- MnFeGe in P-3m1, #164, dilute Ga solute: r²SCAN (remark: it replaces Ge; with a chemical potential of -0.2 eV for the replaced atom) heat of solution from its element -0.35 eV
- Nb4N5 in I4/m, #87, dilute O dopant on a N site (O_N): r²SCAN (remark: with a chemical potential of -0.08 eV for the replaced atom) heat of solution from its element -2.10 eV
- Ni2Si in Pnma, dilute P solute: r²SCAN (remark: it replaces Si; with a chemical potential of -1.27 eV for the replaced atom) heat of solution from its element -0.88 eV
- VNiP in Pnma, #62, dilute Si solute: r²SCAN (remark: it replaces P; with a chemical potential of -1.81 eV for the replaced atom) heat of solution from its element -1.24 eV